First-principles data

Ag2 Hg1 S1 Se3 Sn1 (Cm, monoclinic)
functional: PET-OMAD-S (machine-learned potential)
unit cell volume: 422.6 Å³
number of atoms in the cell: 16
volume per atom: 26.41 Å³

Al1 As3 In3 P1 (P3m1, trigonal)
functional: MS2
conventional cell volume: 208.9 Å³
number of formula units Z: 1

Ir2 Mn3 Se8 (C2/m, monoclinic)
functional: DFT (r2SCAN)
remark: not the ground state
cell volume: 573.0 Å³
number of formula units Z: 2

NiZn2O4 (Imma)
functional: SevenNet-0 (machine-learned potential)
unit cell volume (28 atoms): 295.6 Å³
volume per atom: 10.56 Å³

palladium(II) selenate (C2/c, monoclinic)
functional: DFT (PBEsol)
unit cell volume: 379.4 Å³
number of formula units Z: 4

Al4 Cu1 Pt2 Rh1 (P4mm, tetragonal)
functional: hybrid DFT (HSE06)
unit cell volume (Z = 1): 110.5 Å³

zincblende gallium(III) arsenide (F-43m, cubic)
functional: CHGNet 0.3.0+D3(BJ) (machine-learned potential)
unit cell volume (8 atoms): 179.1 Å³
volume per atom: 22.38 Å³

Al1 In5 P5 Sb1 (P3m1, trigonal)
functional: PET-OMAD-S (machine-learned potential)
volume of the unit cell (12 atoms): 310.1 Å³
volume per atom: 25.84 Å³

Hf1 Nb1 Zn2 (Fm-3m, cubic)
functional: hybrid DFT (HSE06)
unit cell volume (Z = 4): 272.3 Å³

Na1 Pb1 Sb1 (P6<sub>3</sub>mc, hexagonal)
functional: DFT (PBEsol)
unit-cell volume (6 atoms): 189.4 Å³
volume per atom: 31.57 Å³

cubic CaTiO3 (Pm-3m)
functional: LDA+U
unit-cell volume: 55.73 Å³
number of formula units Z: 1

C4H6Cl4N2Te (P-1)
functional: r²SCAN+rVV10
unit cell volume: 526.0 Å³
number of atoms in the cell: 34
volume per atom: 15.47 Å³